r2SCAN+rVV10 predicts that Ag5AuTe6 (C2/m) has a number of 5p electrons per tellurium atom in filled states of 4.5 and a Te 5p-band center vs. E_F (occupied states) of -3.01 eV.

r2SCAN with HSE06 band edges predicts that the point defect H_i in MgZrN2 (I4_1/amd) has a (+/0) level relative to the valence band maximum of 1.59 eV and a (+/0) level's depth below the conduction band minimum of 0.00 eV.

r2SCAN+U gives MnFe2Ti3(PO4)6 (P1) a formation energy relative to the convex hull of 26 meV per atom and a crystallographic density D_x of 3.30 g/cc.

DFT-r2SCAN predicts that the XPS Si 2p signal of ordered Ge0.75Si0.25O2 (P3_221) (reference: silicon, in space group 227) has a core-level-to-VBM binding energy difference of 99.38 eV, a chemical shift of the core level of 0.59 eV, an initial-state term of the binding energy shift ΔE_B of -1.78 eV and a final-state contribution to the CLS of 2.38 eV.

DFT-r2SCAN predicts that Pm3Er (P6_3/mmc) has a crystallographic density D_x of 7.46 g/cc.

PBEsol with spin–orbit coupling gives D019 WIr3 (P6_3/mmc) a SC gap of 0.025 meV, a London magnetic penetration depth of 50 nm, a ξ of 2900 nm, an electronic heat capacity coefficient renormalised by electron-phonon coupling of 6.9 mJ/(K² mol of formula units), a spin-summed Fermi-level DOS of 0.54 per eV per atom and an ω_p of 4.6 eV.

DFT-r2SCAN gives TiTaCrRu (P4mm) an imaginary part of the interband dielectric function at 3 eV of 27 and an imaginary part of the interband dielectric function at 5 eV of 15.

r2SCAN shifted to the HSE06 gap gives LaY(AsO4)2 (I-4) a direct optical absorption onset E_onset at 1 μm⁻¹ of 6.17 eV, a computed absorption onset energy minus bandgap of 0.05 eV, a direct optical absorption onset E_onset at 10 μm⁻¹ of 6.62 eV, a direct absorption coefficient at 589 nm of 0.00 per μm and an ideal PCE at 0.5 μm absorber thickness (direct transitions only) of 0.0 %.

DFT-r2SCAN predicts that Sc2Bi (P4/nmm) (partner: MgO(001)) has a r²SCAN work of adhesion W_ad with MgO(001) of 0.53 J m⁻², a W_ad/W_coh on MgO(001) (r2SCAN) of 0.39 and an interface energy with MgO(001) (r2SCAN) of 1.24 J m⁻².

DFT-r2SCAN predicts that BaSr2Cd2O5 (C2/m) has an electron effective mass of 0.32 m₀.

r2SCAN shifted to the HSE06 gap gives ScAlIrO6 (P-31c) a computed absorption onset energy minus bandgap of 0.05 eV, a direct optical absorption onset E_onset at 10 μm⁻¹ of 1.85 eV, a direct absorption coefficient at 589 nm of 30 per μm and an ideal PCE at 0.5 μm absorber thickness (direct transitions only) of 26.5 %.

r2SCAN+U gives Li4Fe3V3W2O16 (P1) a saturation magnetization of 0.040 T.

r2SCAN+U gives AgCuAlF6 (C2/c) a maximum integrated spin magnetization within an atomic sphere of 0.81 Bohr magnetons.

DFT-PBEsol predicts that MgHfF6 (P-31c) has a median optical transition energy of 13.08 eV.

r2SCAN+rVV10 with HSE06 band edges gives TiAl(101) on ZrO2(101) (tetragonal zirconia structure) a Φ_Bn of 1.33 eV.

DFT-r2SCAN predicts that Ca3Co4Ga4 (I-43m) has a −ε′/ε″ (633 nm) of 0.05, an α_s (opaque sample) of 45 %, a visible light transmittance of a 10 nm film of 29 % and an average interband contribution to Im(ε) in the 800–2500 nm range of 37.